{"compound": "orthorhombic Tl2MnBr3F", "space_group": "Immm, #71", "method": "r2SCAN+U+rVV10", "unit-cell volume (Z = 2) [Å³]": 380.0}
{"compound": "cubic Li4ICl3", "space_group": "Pm-3m, #221", "method": "PET-OMAD-S (machine-learned potential)", "unit-cell volume [Å³]": 152.7, "number of formula units Z": 1}
{"compound": "zinc-blende cadmium selenide", "method": "LDA", "unit-cell volume (Z = 4) [Å³]": 216.6}
{"compound": "Ra4TeI5", "space_group": "Immm", "method": "r2SCAN+rVV10", "unit-cell volume [Å³]": 1007, "number of formula units Z": 2}
{"compound": "Mo2GeC", "space_group": "P3m1", "method": "SevenNet-l3i5 (machine-learned potential)", "remark": "doubtful: it relaxed to a cell whose proportions differ from the given one's by over 8%", "unit-cell volume [Å³]": 65.79, "number of atoms in the cell": 4}
{"compound": "trigonal W2MoReS8", "space_group": "P3m1, #156", "method": "GFN1-xTB (tight binding)", "remark": "doubtful: it relaxed to a cell whose proportions differ from the given one's by over 8%", "unit-cell volume (Z = 1) [Å³]": 207.2, "volume per atom [Å³]": 17.27}
{"compound": "K2Si2O5", "space_group": "Cc", "method": "PBE", "unit-cell volume (108 atoms) [Å³]": 1736}
{"compound": "monoclinic Au3InGa2", "space_group": "P21/m, #11", "method": "r2SCAN", "unit-cell volume (Z = 2) [Å³]": 237.4}
{"compound": "monoclinic Ba2Cu2HfS5", "space_group": "C2/m, #12", "method": "SOGGA", "unit-cell volume [Å³]": 417.9, "number of atoms in the cell": 20, "volume per atom [Å³]": 20.89}
{"compound": "Hf6PtAl2", "space_group": "P-62m", "method": "vdW-DF-cx", "unit-cell volume (9 atoms) [Å³]": 178.7, "volume per atom [Å³]": 19.85}
{"compound": "rutile-type zirconium dioxide", "method": "PBEsol", "unit-cell volume [Å³]": 76.39, "number of atoms in the cell": 6}
{"compound": "RbLuBeS3", "space_group": "Cmcm", "method": "r2SCAN", "unit-cell volume (24 atoms) [Å³]": 571.4}
{"compound": "tetragonal Cs4KCuO2Se", "space_group": "P4/mmm, #123", "method": "HSE06", "unit-cell volume [Å³]": 313.8, "number of formula units Z": 1}
{"compound": "YPdAlO4", "space_group": "I4mm", "method": "MACE-MPA-0 (machine-learned potential)", "unit-cell volume (Z = 2) [Å³]": 199.0}
{"compound": "rhombohedral Li2Sr2As2Te", "space_group": "R-3m, #166", "method": "PBE", "unit-cell volume (hexagonal axes, 21 atoms) [Å³]": 555.2, "volume per atom [Å³]": 26.44}
{"compound": "hexagonal SrAgAs", "space_group": "P63/mmc, #194", "method": "r2SCAN", "unit-cell volume (6 atoms) [Å³]": 149.4, "volume per atom [Å³]": 24.90}